Simulation summary

[r2SCAN+rVV10] orthorhombic NO2Br (Pnma): magnetic moment = 0.00 μB per formula unit
[r2SCAN+U+rVV10] rhombohedral Mn3CrO8 (R-3m): magnetic moment = 11.00 μB per formula unit
[DFT (r2SCAN)] hexagonal RbRuI3 (P63/mmc): magnetic moment = 0.00 μB per formula unit
[DFT-LDA] tetragonal PdNi4 (I4/m): magnetic moment = 2.82 μB per formula unit